Mn2FeF6 [P42/mnm] | r2SCAN+U | root mean square atomic displacement (Mn, ∥ c, 298 K) 0.084 Å | rms vibrational amplitude of manganese in a direction perpendicular to c at 298 K 0.097 Å | root mean square atomic displacement (Fe, ∥ c, 298 K) 0.080 Å | rms vibrational amplitude of iron in a direction perpendicular to c at 298 K 0.091 Å | root mean square atomic displacement (F, ∥ c, 298 K) 0.102 Å | rms vibrational amplitude of fluorine in a direction perpendicular to c at 298 K 0.128 Å
Co2ClF3 [P42/m] | r2SCAN+U+rVV10 | site magnetic moment (max.) 2.63 μ_B | magnetisation μ0M 0.00 T | energy change from FM to the most stable non-FM ordering -17 meV per magnetic atom
CoV5O12 [P1] | r2SCAN+U shifted to the HSE06 gap | refractive index at 589 nm in a direction 39° from the b axis 1.48 | n (λ = 589 nm, E at 44° to c) 1.65 | index of refraction at 589 nm along a principal axis tilted 33° from a 1.89
Ca4GdO(BO3)3 [Cm] | r2SCANh | elastic stiffness coefficient c33 170 GPa | elastic stiffness coefficient c44 29.8 GPa | elastic stiffness coefficient c66 53.9 GPa